Sr2Zn4Ga3Si [P-4m2, No. 115] by DFT-r2SCAN -> n(Si 3p) per atom summed over filled states 3.5, silicon 3p band centre (filled states only, Fermi level at zero) -2.99 eV
Ag3HfBr2F6 [C2/m, No. 12] by DFT-r2SCAN -> D(EF) with spin-orbit interaction 0.37 per eV per atom
Ca2RuSbO6 [P2_1/c, No. 14], at T = 300 K by DFT-r2SCAN -> κL ∥ a (within one 100 nm grain) 4.6 W/mK, b-axis κph within one 100 nm crystallite 4.7 W/mK, κL along c in a single 100 nm grain 4.3 W/mK
InGaSb2 [R3m] by DFT-r2SCAN -> lowest optical phonon frequency at Γ (imaginary shown as negative) 30.74 cm⁻¹
fcc Al(100)/orthorhombic BaTiO3(100) by r²SCAN+rVV10 with HSE06 band edges (remark: this method failed a lab check: a barrier's change between two metals on one substrate) -> φBn 0.335 eV, φBp 3.18 eV
Mn2Fe4Ga2C [P4/mmm, No. 123] by DFT-r2SCAN -> crystal density 7.40 g cm⁻³
LiSr3TaO6 [R-3c, No. 167] by DFT-HSE06 -> computed minimum direct band gap 5.40 eV, bandgap calculated with spin–orbit coupling (SOC) 5.39 eV, computed smallest same-k valence-to-conduction gap with SOC 5.39 eV
rhombohedral NiS(11-20) on monoclinic HfS3(001), lattice match 2 by r²SCAN+rVV10 (remark: this method failed a lab check: work of separation) -> work of separation per unit area 0.317 J/m²
LaIrO3 [Pnma, No. 62] by DFT-HSE06 -> computed band gap 2.3 eV
Fe3Ge [Pmmn, No. 59] by DFT-r2SCAN -> saturation magnetisation μ_0M_s 1.85 T, spin polarization at EF -24 % [experimental value: Fe3Ge (Ni3Sn type (D019), P63/mmc): saturation moment per atom 1.65 μB (extrapolated to 0 K)]
Mn2AgSnTe4 [I-42m], on the lattice of Mn2AgSnSe4 by DFT (LDA) -> net magnetic moment μ 0.0 μ_B/atom
YMoN2 [Pnma, No. 62] by DFT-r2SCAN -> absorptive part of the interband relative permittivity at 3 eV 14, absorptive part of the interband relative permittivity at 5 eV 8.0